First-principles data

Q: What does r²SCAN give for Ce<sub>2</sub>PtGa (space group Amm2, #38)?
A: The unit-cell volume (8 atoms) is 199.2 Å³.

Q: What does GGA-PBEsol give for ordered Ge<sub>0.5</sub>Sn<sub>2.5</sub>C (space group R3m, #160)?
A: The cell volume V (hexagonal axes, 24 atoms) is 521.1 Å³.

Task: estimate the r²SCAN+rVV10 result for WP2Se7 (space group C2).
Answer: volume of the unit cell (80 atoms) 2143 Å³ and volume per atom 26.79 Å³

Task: estimate the HSE06 result for ScPt5Al2 (space group I4/mmm).
Answer: unit cell volume 239.9 Å³, number of formula units Z 2 and volume per atom 14.99 Å³